chalcopyrite CuGaS2 (space group I-42d) by DFT-PBE -> volume of the conventional unit cell 311.2 Å³, number of atoms in the cell 16
AsBi$_2$In$_6$Ti$_{15}$ (space group Fmmm) by DFT-PBEsol -> cell volume V (Z = 4) 1707 Å³, volume per atom 17.78 Å³